Simulation summary

When CdMnSSe (R3m, No. 160) is calculated with SevenNet-l3i5 (machine-learned potential) (remark: not the ground state), the unit cell volume (hexagonal axes, Z = 3) is 249.4 Å³.

We ran DFT-PBE on Tl₂PdCl₆ (Fm3̄m, No. 225) and found that its unit cell volume is 1013 Å³ and its number of atoms in the cell is 36.

We ran DFT-PBEsol on TaNbAl₆ (P4/mmm, No. 123) and found that its unit cell volume is 125.0 Å³, its number of formula units Z is 1 and its volume per atom is 15.62 Å³.

When Be (P63/mmc) is calculated with DFT-PBEsol, the unit cell volume is 15.71 Å³ and the number of atoms in the cell is 2.

When Ba₃SrRe₂O₉ (P3̄m1, No. 164) is calculated with DFT-r2SCAN, the unit cell volume (15 atoms) is 222.2 Å³.

When Mo₆Co₅Si₇ (Cmcm, No. 63) is calculated with DFT-r2SCAN, the unit cell volume (72 atoms) is 871.9 Å³ and the volume per atom is 12.11 Å³.

We ran rVV10 on HgPSeS2 (C2/m) and found that its unit cell volume is 493.0 Å³ and its number of formula units Z is 4.

When Ta₂RuAl₃ (R3̄m, No. 166) is calculated with PET-OMAD-S (machine-learned potential), the unit cell volume (hexagonal axes) is 271.8 Å³, the number of atoms in the cell is 18 and the volume per atom is 15.10 Å³.

When C₁₂H₉ClN₂S (P1̄, No. 2) is calculated with r²SCAN+rVV10, the unit cell volume is 534.0 Å³, the number of formula units Z is 2 and the volume per atom is 10.68 Å³.

When Cu₅Fe₃Se₆Cl₂ (I4̄3m, No. 217) is calculated with DFT-r2SCAN, the unit cell volume is 1326 Å³ and the number of formula units Z is 4.

We ran DFT-PBE on RbF (F4̄3m, No. 216) and found that its unit cell volume is 248.5 Å³ and its number of formula units Z is 4.

We ran DFT-r2SCAN on Ca3SiO5 (I4/mcm) and found that its unit cell volume (Z = 4) is 440.3 Å³ and its volume per atom is 12.23 Å³.

We ran rev-vdW-DF2 on 1T-PtS₂ (P3̄m1, No. 164) and found that its unit cell volume (Z = 1) is 54.43 Å³.

When KGeAs (P6₃mc, No. 186) is calculated with r²SCAN+rVV10, the unit cell volume is 160.6 Å³ and the number of formula units Z is 2.

When AlLaNi₂As₂ (P3̄m1, No. 164) is calculated with SevenNet-0 (machine-learned potential), the unit cell volume is 101.6 Å³ and the number of atoms in the cell is 6.

We ran PET-OMat-S (machine-learned potential) on SnCd₄S₃Se₂ (C2/m, No. 12) and found that its unit cell volume (Z = 2) is 456.5 Å³ and its volume per atom is 22.82 Å³.

We ran DFT-PBEsol on CsKAg₂ZrS₄ (P2, No. 3) and found that its unit cell volume is 242.0 Å³ and its number of formula units Z is 1.

We ran DFT-r2SCAN on Ta2Nb3W2 (C2/m) and found that its unit cell volume (Z = 2) is 242.5 Å³ and its volume per atom is 17.32 Å³.

We ran PET-OMat-S (machine-learned potential) on LiB (P6₃/mmc, No. 194) and found that its unit cell volume (4 atoms) is 43.21 Å³.

When Tl2Rh2SnS6 (P-31m) is calculated with DFT-r2SCAN, the unit cell volume (11 atoms) is 257.5 Å³ and the volume per atom is 23.41 Å³.

We ran DFT-PBEsol on SrNbNO₂ (Ima2, No. 46) and found that its unit cell volume (Z = 4) is 264.0 Å³.

We ran DFT-PBEsol on α-NaVO₃ (C2/c, No. 15) and found that its unit cell volume is 563.6 Å³ and its number of formula units Z is 8.

When LaCo₂B₂ (I4/mmm, No. 139) is calculated with DFT-r2SCAN, the unit cell volume (Z = 2) is 131.9 Å³.

We ran PBE0 on CuInSSe (I2₁2₁2₁, No. 24) and found that its unit cell volume (Z = 4) is 366.7 Å³.